Calculated properties

Cs<sub>2</sub>RuO<sub>4</sub> (cesium ruthenate) in Pnma, #62 was studied in r²SCAN, where its elongation of the Wulff shape equals 1.05, its Wulff shape flatness equals 1.1, its ⟨γ⟩_Wulff equals 0.23 J/m2 and its energy of formation for a particle 5 nanometres in size equals -1.459 eV per atom.

Within r²SCAN, n = 2 Ruddlesden–Popper Sr<sub>3</sub>Ti<sub>2</sub>O<sub>7</sub> is found to have an elongation of the Wulff shape of 1, a Wulff shape flatness of 1.33, a dominant facet family's share of the equilibrium crystal shape (ECS) area of 40 %, a ⟨γ⟩_Wulff of 0.97 J/m2, an energy of formation for a particle 5 nanometres in size of -3.288 eV per atom and a particle sphericity from the Wulff construction of 0.877.

wurtzite-stannite Ag<sub>2</sub>HgSnSe<sub>4</sub> was studied in r2SCAN+rVV10, where its elongation of the Wulff shape equals 1.4, its Wulff shape flatness equals 1.272, its ⟨γ⟩_Wulff equals 0.33 J/m2, its energy of formation for a particle 5 nanometres in size equals -0.186 eV per atom and its particle sphericity from the Wulff construction equals 0.87.

HfGe in Pnma, #62 was studied in r²SCAN, where its elongation of the Wulff shape equals 1.11, its Wulff shape flatness equals 1.05, its dominant facet family's share of the equilibrium crystal shape (ECS) area equals 50 %, its ⟨γ⟩_Wulff equals 1.30 J/m2, its energy of formation for a particle 5 nanometres in size equals -0.489 eV per atom and its particle sphericity from the Wulff construction equals 0.88.

Within r²SCAN, V12FeGe3 in Pmmm is found to have an elongation of the Wulff shape of 1.01, a Wulff shape flatness of 1.027, a ⟨γ⟩_Wulff of 2.45 J/m2, an energy of formation for a particle 5 nanometres in size of -0.055 eV per atom and a particle sphericity from the Wulff construction of 0.97.

Within r²SCAN, RuSn in Pm-3m, #221 is found to have an elongation of the Wulff shape of 1, a Wulff shape flatness of 1, a dominant facet family's share of the equilibrium crystal shape (ECS) area of 98 %, a ⟨γ⟩_Wulff of 1.046 J/m2, an energy of formation for a particle 5 nanometres in size of 0.079 eV per atom and a particle sphericity from the Wulff construction of 0.91.

Within r2SCAN+rVV10, CsRh<sub>48</sub>Te<sub>8</sub> in P4mm, #99 is found to have an elongation of the Wulff shape of 1, a Wulff shape flatness of 6.42, a dominant facet family's share of the equilibrium crystal shape (ECS) area of 77 %, a ⟨γ⟩_Wulff of 0.68 J/m2, an energy of formation for a particle 5 nanometres in size of 0.071 eV per atom and a particle sphericity from the Wulff construction of 0.55.